Simulation summary

Meep, on r2SCAN run on Ba₄LaO₅ in I4/m finished: WGP extinction ratio at 365 nm = 0.4 dB, wire-grid transmittance T at λ = 365 nm = 95 %
Meep, on PBEsol run on Be₂Ni₃Si in P-3m1, gap: HSE06, wavelength: 365, period: 100, width: 30, height: 150 finished: WGP extinction ratio at 365 nm = 17.0 dB, wire-grid transmittance T at λ = 365 nm = 65 %